When cubic TiMnNiAl (F4̄3m) is calculated with r2SCAN, the C11 is 343 GPa, the C12 is 110 GPa and the C44 is 123 GPa. We ran r2SCAN on orthorhombic Na₂SnBr₄ (Cmmm) and found that its lowest ω_opt(Γ) (< 0 if imaginary) is 32.50 1/cm, its average ε∞ is 3.504 and its zero-frequency electronic refractive index (directional average) is 1.872. We ran PBEsol on rhombohedral Lu₂RuNi₃ (R3̄m) and found that its lowest ω_opt(Γ) (< 0 if imaginary) is 100.0 1/cm. We ran r2SCAN on orthorhombic Mg₃CuAu₂ (Cmmm) and found that its plasma frequency is 7.90 eV, its rms Fermi velocity ⟨v_F²⟩^(1/2) is 12.2 ×10⁵ m/s, its bulk resistivity × electron mean free path is 9.93 ×10⁻¹⁶ Ω m², its plasma frequency along the direction where it is lowest is 7.72 eV, its maximum plasma frequency is 8.04 eV and its resistivity–mean free path product along the best axis is 9.67 ×10⁻¹⁶ Ω m². We ran r2SCAN on tetragonal La₂InO₂ (I4/mmm) and found that its average atomic basin volume of lanthanum from Bader analysis is 22.0 Å3, its average atomic basin volume of indium from Bader analysis is 46.6 Å3 and its average atomic basin volume of oxygen from Bader analysis is 14.2 Å3. We ran an optimally tuned hybrid with spin-orbit coupling on Ba2Si5N8 (Pmn21) and found that its calculated energy band gap is 4.67 eV. As measured, it has an optical gap of 4.0 eV (approximate, reflection spectra). When triclinic Tb₂Cu(SO₄)₂(TeO₃)₂ (P1̄) is calculated with r2SCAN, the Tb RMS displacement per axis at 0 K is 0.032 Å, the Cu RMS displacement per axis at 0 K is 0.041 Å, the Te RMS displacement per axis at 0 K is 0.034 Å, the S RMS displacement per axis at 0 K is 0.042 Å and the O RMS displacement per axis at 0 K is 0.061 Å. When monoclinic Ba₅WN₅ (C2/m) is calculated with r2SCAN+rVV10, the shear modulus is 16.8 GPa, the Young's modulus is 43.4 GPa, the negative ratio of transverse to axial strain is 0.29, the ρ_calc is 5.48 g/cm³, the K is 32.5 GPa and the elastic anisotropy (universal index) is 1.6. When monoclinic SeIBr (Cm) is calculated with r2SCAN+rVV10 shifted to the HSE06 gap, the calculated onset–gap separation (E_onset − E_gap) is 0.12 eV, the energy at which direct absorption first reaches 10 per micrometre is 2.36 eV, the absorption coefficient at 589 nm from direct transitions is 4.7 per μm and the theoretical maximum power conversion efficiency of a 0.5 μm thick solar cell from direct absorption is 27.1 %. We ran r2SCAN+rVV10 on monoclinic GeSb₄S₇ (P2₁/m) and found that its E(VB) − E(VB−1) is 0.05 eV. We ran r2SCAN on rhombohedral Sr₃Sc₄O₈ (R3̄m) and found that its minimum principal-axis plasma energy ħω_p,min is 3.51 eV, its ratio of the two largest principal plasma energies (smaller/larger) is 1, its solar absorptance of a flat surface is 53 %, its visible light transmittance of a film 10 nm thick is 97 %, its plasmonic figure of merit −ε′/ε″ at 633 nm is 0.62 and its optical reflectivity at a wavelength of 633 nm is 36 %. We ran r2SCAN+rVV10 on TlScSn2Br8 (P-1) and found that its average atomic basin volume of thallium from Bader analysis is 31.9 Å3, its average atomic basin volume of scandium from Bader analysis is 10.4 Å3, its average atomic basin volume of tin from Bader analysis is 25.1 Å3 and its average atomic basin volume of bromine from Bader analysis is 35.3 Å3. When rhombohedral Sr₄Th₃PuN₈ (R3̄m) is calculated with r2SCAN, the distance to the convex hull is 18 meV/atom, the E_coh per atom is 5.63 eV/atom, the ρ_calc is 8.14 g/cm³ and the spin-orbit-corrected formation energy per atom is -1.475 eV/atom. When CaGeBr4 (C2) is calculated with r2SCAN+rVV10, the distance to the convex hull is 7 meV/atom, the E_coh per atom is 3.46 eV/atom and the ρ_calc is 3.86 g/cm³. We ran r2SCAN on monoclinic ordered Mg₀.₁₂₅Zn₀.₈₇₅O (Cm) (T/K = 600) and found that its lattice component of thermal conductivity (κl) is 12 W/mK, its kL (no isotope scattering) is 12 W/mK, its lattice thermal conductivity of a polycrystal with 100 nm grains is 7.0 W/mK, its thermal diffusivity due to phonons is 3.5 mm²/s, its isochoric heat capacity per unit volume is 3.29 MJ/(m³ K) and its heat-capacity-weighted mean anharmonic linewidth relative to frequency (%) is 2.2. When cubic Cs₂RbScF₆(110) surface (Fm3̄m) (9.9 Å thick film) is calculated with HSE06, the calculated energy band gap is 7.12 eV. When a neutral missing niobium atom (V_Nb) (site 1 of 4) in monoclinic Ta₂Nb₄C₃ (Cm) (calculated in a cell of 27 atoms) is calculated with PBEsol+DMFT, the largest long-lived d-shell local moment in the paramagnetic state is 0.095 μ_B and the max. instantaneous d moment is 1.686 μ_B. When monoclinic Mg₂AgZn₆ (C2/m) is calculated with r2SCAN, the real permittivity ε′ at 633 nm is -15 and the imaginary part of the dielectric constant at a wavelength of 633 nm is 30. When positive charge carriers (holes) in monoclinic ordered Mg₀.₅Cd₀.₅S (Cm) is calculated with HSE06 with spin–orbit coupling, the maximum power factor divided by relaxation time at room temperature is 15 ×10¹⁰ W/(m K² s), the maximum power factor divided by relaxation time at 600 K is 38 ×10¹⁰ W/(m K² s) and the maximum power factor divided by relaxation time at 900 K is 59 ×10¹⁰ W/(m K² s). We ran r2SCAN on Zr₃Ni on a ZrO₂ substrate (remark: a learned potential made the glass) and found that its vacuum WF of the gate electrode with the dielectric removed is 3.52 eV and its unrelaxed work of separation is 3.93 J/m^2. When Cl on O's site next to Sn on Zn's site in wurtzite ZnO (P63mc) is calculated with HSE06 (remark: shallow levels aren't counted), the highest thermodynamically stable charge state is 3 e and the lower limit of the stable charge-state range is 1 e. We ran r2SCAN on tetragonal CaPt₄In₆ (I4̄2m) and found that its reflectance at 450 nm is 59 %, its reflectance at 550 nm is 52 %, its reflectance at 633 nm is 46 % and its reflectance at 650 nm is 46 %. When a nanosheet of orthorhombic thallium(I) bromide (Cmcm) (2-layer slab) is calculated with LDA, the energy of cleavage is 0.39 J/m^2. When monoclinic Li₃Ba₂TaN₄ (C2/c) is calculated with r2SCAN, the ρ_calc is 5.73 g/cm³. We ran LDA on cubic Rb₂LiNiF₆ (Fm3̄m) (spin-polarized, FM) and found that its calculated energy band gap is 0.00 eV. When trigonal P₂TeO₆F₂ (P3̄) is calculated with r2SCAN+rVV10, the linear pressure coefficient of Eg is 31.6 meV/GPa, the calculated band gap volume deformation potential is -0.77 eV, the calculated direct band gap deformation potential ∂Eg,dir/∂ln V is -0.77 eV and the K is 24.2 GPa. We ran r2SCAN+U on monoclinic Ni(VO)₂(PO₄)₂ (P2₁/c) and found that its electron band mass is 7.70 m0. When orthorhombic Cs₂CaBr₃Cl (Immm) is calculated with r2SCAN+rVV10, the distance to the convex hull is 6 meV/atom, the E_coh per atom is 3.66 eV/atom and the ρ_calc is 3.58 g/cm³. We ran r2SCAN on hexagonal Zr₂IrGa₃ (P6₃/mmc) and found that its Zr-projected spin moment magnitude from a calculation with spin-orbit coupling is 0.40 μ_B, its Ir-projected spin moment magnitude from a calculation with spin-orbit coupling is 0.22 μ_B and its net spin moment with SOC is 1.44 μB per formula unit. We ran r2SCAN+rVV10 on Ge3TeSe2 (C2/m) and found that its ΔHf is -0.17 eV/atom. When positive charge carriers (holes) in orthorhombic Ag₂GeTe₂S (Cmc2₁) is calculated with HSE06 with spin–orbit coupling, the peak relaxation-time-normalized power factor at room temperature with S at least 100 μV K⁻¹ in absolute value is 6.5 ×10¹⁰ W/(m K² s). We ran r2SCAN on orthorhombic LaNi₂Al₅ (Immm) and found that its ħω_p,a is 5.3 eV, its ωp (E ∥ b) is 4.4 eV and its plasma frequency ωp along c is 4.9 eV.